DFT results

1. hafnium manganese silicide (Hf₂MnSi₂) (space group P4/mbm, tetragonal): r2SCAN cell volume V 163.4 Å³, number of atoms in the cell 10
2. IrPtSi2 (space group Pmn21): r2SCAN cell volume V (Z = 2) 117.0 Å³, volume per atom 14.63 Å³
3. Li4Ge (space group P213): r2SCAN cell volume V 323.6 Å³, number of atoms in the cell 20, volume per atom 16.18 Å³
4. Ga₅NP₄ (space group I-4, tetragonal): r2SCAN cell volume V 362.3 Å³, number of formula units Z 2
5. CsTe₃I (space group P2, monoclinic): r2SCAN cell volume V (5 atoms) 240.5 Å³, volume per atom 48.10 Å³
6. MoNb₄Sc₄C₄N₅ (space group P-3m1, trigonal): PBEsol cell volume V (18 atoms) 195.5 Å³
7. Ca3Ag2Si (space group P4/mmm): r2SCAN cell volume V 145.2 Å³, number of formula units Z 1
8. Ti₄Au₃Al₂ intermetallic (space group C2/m, monoclinic): r2SCAN cell volume V (18 atoms) 298.1 Å³